DFT results

When Sn3Rh4ScSr2 in P-4m2 is calculated with DFT-r2SCAN, the Sc NQCC (absolute value) is 15.3 MHz and the highest-frequency Sc NQR line is 3.27 MHz. When C15H14Cl2 in P-1 is calculated with r2SCAN+rVV10 shifted to the HSE06 gap, the n(0) is 1.78, the high-frequency dielectric constant ε∞ is 3.19, the index of refraction at 589 nm is 1.83, the long-wavelength birefringence is 0.356, the birefringence at 589 nm is 0.422 and the Abbe coefficient is 22. When Cu5Co3 in P4/mmm is calculated with MACE-MPA-0 (machine-learned potential), the GH is 61.00 GPa, the polycrystalline Young's modulus (Hill) is 161.1 GPa, the elastic tensor component C11 is 267.9 GPa, the elastic tensor component C12 is 75.38 GPa, the elastic tensor component C13 is 121.3 GPa and the elastic tensor component C33 is 181.2 GPa. We ran DFT-r2SCAN on amorphous Al72B20Ti8 oxide (remark: a learned potential made the glass) and found that its ε(0) is 8.309. When PaNaO3 in R-3c is calculated with r2SCAN+rVV10, the net magnetization is 0.0 μB per atom. We ran DFT-r2SCAN on Zr3BN5 in P21/c and found that its calculated minimum direct band gap is 2.37 eV. We ran r2SCAN+U on the (110) facet of GeV2O4F2 in Pnma (top layer O, then V) and found that its shift of the outer O atoms toward the vacuum, relative to the slab midplane is -0.16 Å. We ran r2SCAN+SOC on Be2AcNaH8 in P-3 and found that its band gap Eg including spin-orbit coupling (r2SCAN) is 4.25 eV. When N_{O} in ordered In1.5Ga0.5O3 in R-3 (Wyck. 18f, x/a = 0.02, y/b = 0.2, z/c = 0.4) is calculated with r2SCAN with HSE06 band edges (remark: further charges may be stable), the (0/+3) CTL above the VBM is 1.18 eV, the (0/+3) CTL below the CBM is 1.81 eV, the (-1/0) CTL above the VBM is 2.04 eV and the (-1/0) CTL below the CBM is 0.96 eV. We ran DFT-PBEsol on In_{Hg} in HgK2Rb2P2 in R-3m (1/4 substitution) (remark: doubtful) and found that its M_tot per cell is 0.250 μB and its highest spin magnetic moment among all atomic sites is 0.013 μB. We ran r2SCAN with HSE06 band edges on V_{O} in GeTe2O6 in P2_1/c (Wyckoff 4e, x = 0.19, y = 0.09, z = 0.24) (remark: further charges may be stable) and found that its (+1/+2) CTL above the VBM is 2.15 eV, its (+1/+2) CTL below the CBM is 3.23 eV, its (0/+1) CTL above the VBM is 2.40 eV and its (0/+1) CTL below the CBM is 2.98 eV. We ran DFT-r2SCAN on Ni2Ba5 in C2/c and found that its net magnetization is 0.0 μB per atom. We ran r2SCAN+rVV10 on amorphous (ZnO)0.636(In2O3)0.136(SiO2)0.227 (remark: a learned potential made the glass) and found that its harmonic lattice specific heat CV at 500 K is 0.562 J/(g K) and its harmonic lattice specific heat CV at 600 K is 0.582 J/(g K). We ran DFT-r2SCAN on S substituting for O (4-fold site) in PbO2 in Pnma (12.5% S) and found that its lattice constant a is 9.697 Å, its b lattice parameter is 3.495 Å, its c-axis lattice parameter is 5.665 Å, its doped-site bond distance d_avg, averaged over the 4 nearest neighbours is 2.743 Å and its relative change in volume per atom is 18.66 %. When Mo3N in P-6m2 is calculated with PET-MAD-S 1.6 (machine-learned potential), the V/N is 13 Å³/atom. We ran r2SCAN+rVV10 with HSE06 band edges on Ba2In2O5(100) on Mg2NF(001) and found that its VBM of Ba2In2O5 relative to Mg2NF is 0.340 eV and its CBM of Ba2In2O5 relative to Mg2NF is -1.15 eV.